Simulation summary

r2SCAN+U+rVV10 gives triclinic Ni3Na2O7 (space group #2) a net magnetic moment μ of 0.0 μ_B/atom.